Simulation summary

HSE06 hybrid DFT predicts that SrRuFeO6 (P-31c) (-4.5% biaxial strain in the (0001) plane, other dimensions held) has a mean in-plane stress, positive in tension of -17.92 GPa.